DFT results

Formula	Space group	System	Method	Remark	Result
LaScSi	I4/mmm	no spin	r2SCAN	-	density ρ 4.60 g/cm3; cohesive energy (E_coh) 4.88 eV per atom; density of states at the Fermi energy 1.191 per eV per atom
Y2ScInSb4	#119	-	GAM	doubtful: it includes the strain energy of another functional's geometry	heat of formation -0.22 eV per atom
Ba4GeSiS8 (010)	#26	top layer Ba, then 2 S, from the bulk band edges	r2SCAN+rVV10	-	conduction band minimum below the vacuum level 1.89 eV
Pm-3m YPt3(100) on Fm-3m LaSb(100)	-	-	r2SCAN+rVV10	-	interfacial work of separation 2.63 J m-2; shortest nearest-neighbour distance across the interface 2.64 Å
NaReO4	#88	-	r2SCAN	-	linear pressure coefficient of E_g -70.7 meV/GPa; calculated band gap volume deformation potential 2.29 eV; calculated derivative of the smallest direct gap with respect to ln V 2.29 eV; bulk modulus B 32.3 GPa
Rb2AuCdO	#11	-	r2SCAN+rVV10	-	electric field gradient (EFG) V_zz at cadmium nuclei -21.9 ×10²¹ V/m²; asymmetry parameter of the electric field gradient at Cd 0.64; electric field gradient (EFG) V_zz at oxygen nuclei 5.66 ×10²¹ V/m²; asymmetry parameter of the electric field gradient at O 0.40; magnitude of C_Q(O) 3.50 MHz; highest NQR transition frequency for O 1.02 MHz
Cd2Si2AsP3	#5	-	r2SCAN	-	n for E ∥ (θ = 72° from z, φ = 0° from x) 3.135; n_b 3.175; n for E ∥ (θ = 18° from z, φ = 180° from x) 3.183
MnAuAl	P4/mmm	-	r2SCAN	-	R(450 nm) 53 %; R(550 nm) 60 %; R(633 nm) 58 %; R(650 nm) 58 %
RbTbP4O12	P21/c	-	r2SCAN	4f levels left out	energy above hull (E_hull) 0.0 meV per atom; density ρ 3.85 g/cm3
CuGaGeTe4	#82	-	r2SCAN+rVV10	-	electric field gradient (EFG) V_zz at tellurium nuclei -42.7 ×10²¹ V/m²; asymmetry parameter of the electric field gradient at Te 0.91
ZrTi3 (21-32)	#194	-	r2SCAN	perhaps lowered by a distortion	surface formation energy 2.11 J m-2
BaFe4O7	#176	V_O^{0}, site 2a at 0 0 0.25, O-rich	r2SCAN+U	-	change in total magnetic moment 0.0 Bohr magnetons